| formula | symmetry | method | result |
|---|---|---|---|
| Co<sub>4</sub>SrZn<sub>8</sub> | I4/mmm, tetragonal | r2SCAN + spin-orbit coupling | orbital moment per Co atom (M ∥ c) 0.066 Bohr magnetons; orbital contribution to the Co magnetic moment with spins oriented along the a axis 0.070 Bohr magnetons |
| MoCrGaC | P-6m2 | r2SCAN + spin-orbit coupling | orbital moment per Mo atom (M ∥ c) -0.002 Bohr magnetons; orbital contribution to the Mo magnetic moment with spins oriented along the a axis 0.004 Bohr magnetons |
| Ti<sub>3</sub>W | Fm-3m, cubic | r2SCAN + spin-orbit coupling | orbital contribution to the W magnetic moment with spins oriented along the a axis -0.020 Bohr magnetons |
| Se<sub>4</sub>Ta<sub>2</sub>Te<sub>2</sub>V | P3m1, trigonal | r2SCAN + spin-orbit coupling | orbital moment per V atom (M ∥ c) 0.003 Bohr magnetons |
| Co<sub>2</sub>CrMn | I4/mmm, tetragonal | r2SCAN + spin-orbit coupling | orbital moment per Co atom (M ∥ c) 0.057 Bohr magnetons; orbital contribution to the Co magnetic moment with spins oriented along the a axis 0.058 Bohr magnetons |
| CrGeIrMn | F-43m, cubic | r2SCAN + spin-orbit coupling | orbital contribution to the Cr magnetic moment with spins oriented along the a axis 0.022 Bohr magnetons; orbital contribution to the Mn magnetic moment with spins oriented along the a axis 0.034 Bohr magnetons; orbital contribution to the Ir magnetic moment with spins oriented along the a axis 0.017 Bohr magnetons |
| Ni<sub>14</sub>TaTi | P4/mmm, tetragonal | r2SCAN + spin-orbit coupling | orbital contribution to the Ti magnetic moment with spins oriented along the a axis -0.003 Bohr magnetons |
| CrP<sub>2</sub>RuSr | I-4m2, tetragonal | r2SCAN + spin-orbit coupling | orbital moment per Ru atom (M ∥ c) -0.002 Bohr magnetons; orbital moment per P atom (M ∥ c) 0.003 Bohr magnetons; orbital contribution to the Ru magnetic moment with spins oriented along the a axis -0.005 Bohr magnetons; orbital contribution to the P magnetic moment with spins oriented along the a axis 0.001 Bohr magnetons |